Computed values

Compound	Space group	Functional	Result
Al4P3Bi	I-42m	PET-OMAD-S (machine-learned potential)	unit cell volume (Z = 2) 363.4 Å³
Ca4Pt	Pm-3m	HSE06	unit cell volume 184.6 Å³; number of atoms in the cell 5